Task: estimate the r2SCAN+U result for BiCo4O8 in C2/m.
Answer: electron density of states mass 5.9 m_e, effective density of conduction states at 300 K 3.6e+20 per cm³, distance to the next conduction band of its spin 0.71 eV, distance to the conduction bottom of the other spin 0.08 eV, hole mass 0.98 m_e and hole density of states mass 0.93 m_e